First-principles data

We ran r2SCAN+rVV10 on SbTe9 glass and found that its Young's modulus of elasticity is 20.105 GPa, its mean coordination number ⟨r⟩ is 2.388 and its formation energy per atom (E_form) is 0.092 eV atom⁻¹.

We ran r2SCAN+rVV10 on amorphous C71H23Si6 at 2.250 g/cm³ (remark: a learned potential made the glass) and found that its Young's modulus of elasticity is 214.059 GPa, its mean coordination number ⟨r⟩ is 3.364, its average bond length is 1.542 Å, its formation energy per atom (E_form) is 0.340 eV atom⁻¹ and its hydrostatic pressure is 5.769 GPa.

We ran r2SCAN+rVV10 on Si0.457N0.543:H glass (30 at.% H, density 2.581 g/cm³) (remark: a learned potential made the glass) and found that its Young's modulus of elasticity is 164 GPa, its average bond length is 1.748 Å, its formation energy per atom (E_form) is -0.709 eV atom⁻¹ and its hydrostatic pressure is 2.9 GPa.

We ran r2SCAN+rVV10 on amorphous Si73H27 at 1.914 g/cm³ (remark: a learned potential made the glass) and found that its Young's modulus of elasticity is 63.033 GPa, its mean coordination number ⟨r⟩ is 3.993, its average bond length is 2.350 Å, its formation energy per atom (E_form) is 0.211 eV atom⁻¹ and its hydrostatic pressure is 0.544 GPa.

When Si0.253C0.587N0.16:H glass (25 at.% H, density 2.730 g/cm³) is calculated with r2SCAN+rVV10 (remark: a learned potential made the glass), the Young's modulus of elasticity is 264.340 GPa, the mean coordination number ⟨r⟩ is 3.625, the average bond length is 1.679 Å, the formation energy per atom (E_form) is -0.006 eV atom⁻¹ and the hydrostatic pressure is 14.518 GPa.

When amorphous C54H46 at 1.783 g/cm³ is calculated with r2SCAN+rVV10 (remark: a learned potential made the glass), the Young's modulus of elasticity is 103.773 GPa, the mean coordination number ⟨r⟩ is 3.424, the average bond length is 1.471 Å, the formation energy per atom (E_form) is 0.085 eV atom⁻¹ and the hydrostatic pressure is 8.168 GPa.